DFT results

- ZrSiTe–SnO monolayer interface: r2SCAN+rVV10 unrelaxed work of separation 0.397 J/m², spacing 2.81 Å, work function of the contact 4.86 eV, change of vacuum level on adding the sheet -0.598 eV
- ZrC(100)–α-In2Se3 monolayer (octahedral In down) interface: r2SCAN+rVV10 unrelaxed work of separation 0.624 J/m², spacing 2.965 Å, work function of the contact 4.067 eV, change of vacuum level on adding the sheet -0.301 eV
- CoSi2(111)–MoTe2 monolayer interface: r2SCAN+rVV10 unrelaxed work of separation 0.405 J/m², spacing 3.21 Å, work function of the contact 5.28 eV, change of vacuum level on adding the sheet -0.451 eV
- Pd(110)–h-BN monolayer interface: r2SCAN+rVV10 unrelaxed work of separation 0.737 J/m², spacing 2.484 Å, work function of the contact 4.844 eV, change of vacuum level on adding the sheet -0.998 eV
- HfTe2–WS2 monolayer interface: r2SCAN+rVV10 unrelaxed work of separation 0.261 J/m², spacing 3.534 Å, work function of the contact 4.886 eV, change of vacuum level on adding the sheet -0.006 eV
- Au(100)–Sb2Te3 monolayer interface: r2SCAN+rVV10 unrelaxed work of separation 0.928 J/m², spacing 2.507 Å, work function of the contact 5.174 eV, change of vacuum level on adding the sheet -0.739 eV
- monolayer PtS2 on RuO2(110): r2SCAN+rVV10 unrelaxed work of separation 0.395 J/m², spacing 2.319 Å, work function of the contact 5.471 eV, change of vacuum level on adding the sheet 0.157 eV
- TaC(100)–WSSe monolayer (S side down) interface: r2SCAN+rVV10 unrelaxed work of separation 0.610 J/m², spacing 3.05 Å, work function of the contact 3.62 eV, change of vacuum level on adding the sheet -0.0683 eV
- Pd(111)–α-In2Se3 monolayer (tetrahedral In down) interface: r2SCAN+rVV10 unrelaxed work of separation 1.14 J/m², spacing 2.27 Å, work function of the contact 5.39 eV, change of vacuum level on adding the sheet 0.572 eV
- Cu3Au(111)–WS2 monolayer interface: r2SCAN+rVV10 unrelaxed work of separation 0.817 J/m², spacing 2.44 Å, work function of the contact 4.74 eV, change of vacuum level on adding the sheet -0.234 eV
- MoSi2(110)–h-BN monolayer interface: r2SCAN+rVV10 unrelaxed work of separation 0.370 J/m², spacing 3.538 Å, work function of the contact 4.190 eV, change of vacuum level on adding the sheet -0.552 eV
- monolayer MoSSe (S side down) on Mo(100): r2SCAN+rVV10 (remark: the sheet didn't stay whole) unrelaxed work of separation 2.93 J/m², spacing 2.04 Å, work function of the contact 3.91 eV, change of vacuum level on adding the sheet 0.375 eV